DFT results

WC run on TiZrBa2O6 [#123] finished: cell volume V = 137.0 Å³, number of formula units Z = 1
rev-vdW-DF2 run on Sn5Ge3O8 [#25] finished: cell volume V = 265.8 Å³, number of formula units Z = 1